r2SCAN+rVV10 gives C$_{4}$H$_{6}$N$_{11}$NaO$_{2}$ (space group C2/c, No. 15) a nearest neighbours (O–H) of 0.98 Å, a nearest neighbours (C–H) of 1.08 Å, a nearest neighbours (N–N) of 1.29 Å, a nearest neighbours (C–N) of 1.31 Å and a nearest neighbours (Na–O) of 2.41 Å.
r2SCAN+U+rVV10 predicts that Br$_{2}$Cl$_{5}$Mn$_{2}$Tl$_{3}$ (space group I4/mmm, No. 139) has a nearest neighbours (Mn–Cl) of 2.49 Å, a nearest neighbours (Mn–Br) of 2.66 Å, a nearest neighbours (Tl–Br) of 3.27 Å and a nearest neighbours (Tl–Cl) of 3.38 Å.
r2SCAN+U+rVV10 gives Br$_{6}$CsHgV (space group C2, No. 5) a nearest neighbours (V–Br) of 2.51 Å, a nearest neighbours (Hg–Br) of 2.75 Å and a nearest neighbours (Cs–Br) of 3.55 Å.
r2SCAN meta-GGA gives Au$_{12}$La$_{2}$Si$_{7}$ (space group P$\bar{3}$, No. 147) a nearest neighbours (Au–Si) of 2.45 Å and a nearest neighbours (La–Au) of 3.26 Å.
r2SCAN meta-GGA predicts that Sr2CdNpO6 (space group P21/c) has a nearest neighbours (Np–O) of 2.06 Å, a nearest neighbours (Cd–O) of 2.29 Å and a nearest neighbours (Sr–O) of 2.50 Å.
r2SCAN meta-GGA predicts that BaY4Zn5 (space group P4/mmm) has a nearest neighbours (Y–Zn) of 3.01 Å and a nearest neighbours (Ba–Zn) of 3.52 Å.
r2SCAN meta-GGA gives La2Fe2Si2B (space group C2/m) a nearest neighbours (Fe–B) of 1.90 Å, a nearest neighbours (Fe–Si) of 2.30 Å and a nearest neighbours (La–B) of 2.79 Å.
r2SCAN+rVV10 gives C$_{10}$H$_{12}$N$_{6}$O$_{4}$S$_{2}$ (space group P$\bar{1}$, No. 2) a nearest neighbours (C–S) of 1.73 Å.
r2SCAN meta-GGA predicts that F$_{4}$LaRb (space group Pnma, No. 62) has a nearest neighbours (La–F) of 2.33 Å and a nearest neighbours (Rb–F) of 2.73 Å.
r2SCAN+rVV10 gives Cs2PbCuCl5 (space group Cmc21) a nearest neighbours (Cu–Cl) of 2.23 Å, a nearest neighbours (Pb–Cl) of 2.71 Å and a nearest neighbours (Cs–Cl) of 3.39 Å.
r2SCAN+rVV10 predicts that AgNSr$_{6}$ (space group C2/m, No. 12) has a nearest neighbours (Sr–N) of 2.61 Å and a nearest neighbours (Sr–Ag) of 3.19 Å.
r2SCAN+rVV10 predicts that Pb$_{3}$Te$_{6}$Tl$_{2}$U (space group C2/m, No. 12) has a nearest neighbours (U–Te) of 3.07 Å, a nearest neighbours (Pb–Te) of 3.13 Å and a nearest neighbours (Tl–Te) of 3.32 Å.